First-principles data

[r²SCAN] K3CaMg2H9 (P-3m1, #164): conduction-band effective mass = 0.59 m_0
[PBEsol] X2 phase Y2SiO5, -1% biaxial strain in the (001) plane: conduction-band effective mass = 0.55 m_0
[r²SCAN] KVO2(IO3)2·H2O (P212121, #19): conduction-band effective mass = 21.00 m_0
[LDA] MgGa2HfO6 (R3, #146): conduction-band effective mass = 0.37 m_0